First-principles data

## InGa$_2$PAs$_2$ in P3m1, trigonal
PET-OMat-S (machine-learned potential) results
unit-cell volume (Z = 1): 148.2 Å³

## CaFeN$_3$ in Cmcm, orthorhombic
r2SCAN meta-GGA results
conventional cell volume: 245.8 Å³
number of atoms in the cell: 20

## Gd$_3$ScN in Pm-3m, cubic
r2SCAN meta-GGA results
cell volume V (Z = 1): 123.3 Å³

## Au3InSb in P-6m2
DFT (PBEsol) results
conventional cell volume (5 atoms): 108.3 Å³

## CsKO in F-43m
PBE+D3(BJ) results
volume of the unit cell: 308.3 Å³
number of formula units Z: 4

## LaB$_5$C in P4mm, tetragonal
MACE-MPA-0 (machine-learned potential) results
unit cell volume (7 atoms): 69.36 Å³
volume per atom: 9.909 Å³

## cubic perovskite CdTiO3 in Pm-3m
SevenNet-l3i5 (machine-learned potential) results
unit-cell volume (5 atoms): 58.70 Å³

## HfTiCN in P3m1, trigonal
DFT (PBEsol) results
volume of the conventional unit cell (4 atoms): 43.15 Å³
volume per atom: 10.79 Å³

## Ba4CoS5 in Pca21
r2SCAN meta-GGA results
volume of the unit cell (80 atoms): 2410 Å³

## NaLaAs$_2$ in P2$_1$/m, monoclinic
HSE06 hybrid DFT results
conventional cell volume: 196.0 Å³
number of atoms in the cell: 8

## Ba$_2$Pb$_4$TiO$_8$ in I4/mmm, tetragonal
LAK results
unit cell volume (Z = 2): 570.2 Å³

## HfZrPd$_2$ in Pmmm, orthorhombic
DFT (PBEsol) results
cell volume: 71.78 Å³
number of formula units Z: 1

## CoAlCu in I4mm, tetragonal
MACE-MPA-0 (machine-learned potential) results
cell volume V: 70.91 Å³
number of atoms in the cell: 6
volume per atom: 11.82 Å³

## LaMg2Zn4 in I4/mmm
r2SCAN meta-GGA results
unit cell volume: 270.9 Å³
number of atoms in the cell: 14
volume per atom: 19.35 Å³

## orthorhombic ZnSb in Pbca
r2SCAN+rVV10 results
conventional cell volume (Z = 8): 384.8 Å³
volume per atom: 24.05 Å³

## ordered Zr$_{2.5}$Ti$_{0.5}$Sn in Pm, monoclinic
BEEF-vdW results
unit-cell volume: 175.5 Å³
number of atoms in the cell: 8